Simulation summary

formula	space group	theory	remark	enthalpy of formation [eV/atom]
La2MnPd3P4	P-4m2	SCAN+rVV10	not the ground state	-1.07
Ga2Zn3Mn4	I4/mmm	r²SCAN	-	-0.07
InMgCa	I4/mmm	r²SCAN	-	-0.37
Al2InMgBa	Imm2	r²SCAN	-	-0.32